Computed values

## Ca3 Ga2 N4 (C2/c, monoclinic)
Boltzmann equation in r2SCAN results
relative coherence contribution to the lattice thermal conductivity at 300 K (BTE, r2SCAN): 11.39 %
r2SCAN Boltzmann-transport lattice thermal conductivity anisotropy (highest/lowest direction) at 300 K: 1.39
worst-direction phonon thermal conductivity kph at 300 K (Boltzmann transport, r2SCAN): 4.08 W/mK
average phonon linewidth-to-frequency ratio at 300 K from the Boltzmann transport equation with r2SCAN: 2.32 %
directionally averaged lattice thermal conductivity κL at 300 K from the r2SCAN phonon BTE: 4.72 W/mK
r²SCAN κl,avg at T = 300 K and grain size d = 20 nm: 2.34 W/mK

## Au2 Ba1 Se4 Si1 (I222, orthorhombic)
Boltzmann equation in r2SCAN+rVV10 results
relative coherence contribution to the lattice thermal conductivity at 300 K (BTE, r2SCAN): 7.16 %
r2SCAN Boltzmann-transport lattice thermal conductivity anisotropy (highest/lowest direction) at 300 K: 3.20
worst-direction phonon thermal conductivity kph at 300 K (Boltzmann transport, r2SCAN): 0.51 W/mK
average phonon linewidth-to-frequency ratio at 300 K from the Boltzmann transport equation with r2SCAN: 3.35 %
directionally averaged lattice thermal conductivity κL at 300 K from the r2SCAN phonon BTE: 1.06 W/mK
average lattice thermal conductivity at 300 K for a grain size of 20 nm (r2SCAN+rVV10): 0.640 W/mK

## Ba1 Te3 (P-42_1m, tetragonal)
Boltzmann equation in r2SCAN results
relative coherence contribution to the lattice thermal conductivity at 300 K (BTE, r2SCAN): 13.26 %
r2SCAN Boltzmann-transport lattice thermal conductivity anisotropy (highest/lowest direction) at 300 K: 1.17
worst-direction phonon thermal conductivity kph at 300 K (Boltzmann transport, r2SCAN): 0.59 W/mK
average phonon linewidth-to-frequency ratio at 300 K from the Boltzmann transport equation with r2SCAN: 3.63 %
average lattice thermal conductivity at 300 K (r2SCAN): 0.60 W/mK

## chalcopyrite AgGaTe2
Boltzmann equation in r2SCAN+rVV10 results
relative coherence contribution to the lattice thermal conductivity at 300 K (BTE, r2SCAN): 5.92 %
lattice thermal conductivity anisotropy κ_max/κ_min at 300 K (dispersion-corrected r2SCAN): 1.02
smallest principal value of the lattice thermal conductivity tensor at 300 K from r²SCAN with van der Waals interactions: 1.50 W/mK
mean phonon Γ/ω (r2SCAN+vdW, 300 K): 3.3 %
directionally averaged lattice thermal conductivity κL at 300 K from the r2SCAN phonon BTE: 1.53 W/mK
measured: thermal conductivity = 1 W/(m K) (chalcopyrite, 300 K)

## Cd2ZnO3 (Imm2)
Boltzmann equation in r2SCAN results
relative coherence contribution to the lattice thermal conductivity at 300 K (BTE, r2SCAN): 2.00 %
r2SCAN Boltzmann-transport lattice thermal conductivity anisotropy (highest/lowest direction) at 300 K: 1.36
worst-direction phonon thermal conductivity kph at 300 K (Boltzmann transport, r2SCAN): 9.08 W/mK
average phonon linewidth-to-frequency ratio at 300 K from the Boltzmann transport equation with r2SCAN: 1.30 %
average lattice thermal conductivity at 300 K (r2SCAN): 10.5 W/mK

## Al2 Mo1 O6 (P4_2/mnm, tetragonal)
Boltzmann equation in r2SCAN results
relative coherence contribution to the lattice thermal conductivity at 300 K (BTE, r2SCAN): 6.84 %
r2SCAN Boltzmann-transport lattice thermal conductivity anisotropy (highest/lowest direction) at 300 K: 1.23
worst-direction phonon thermal conductivity kph at 300 K (Boltzmann transport, r2SCAN): 9.79 W/mK
average phonon linewidth-to-frequency ratio at 300 K from the Boltzmann transport equation with r2SCAN: 2.13 %
average lattice thermal conductivity at 300 K (r2SCAN): 11.29 W/mK

## Ag1 O6 V2 (P-1, triclinic)
Boltzmann equation in r2SCAN results
relative coherence contribution to the lattice thermal conductivity at 300 K (BTE, r2SCAN): 6.44 %
mode-averaged phonon linewidth normalized by frequency at 300 K with the r2SCAN meta-GGA: 2.3 %

## As1 In1 Mg2 N4 (Pmn2_1, orthorhombic)
Boltzmann equation in r2SCAN results
relative coherence contribution to the lattice thermal conductivity at 300 K (BTE, r2SCAN): 0.42 %
r2SCAN Boltzmann-transport lattice thermal conductivity anisotropy (highest/lowest direction) at 300 K: 1.32
worst-direction phonon thermal conductivity kph at 300 K (Boltzmann transport, r2SCAN): 30.67 W/mK
average phonon linewidth-to-frequency ratio at 300 K from the Boltzmann transport equation with r2SCAN: 0.55 %
average lattice thermal conductivity at 300 K (r2SCAN): 37.0 W/mK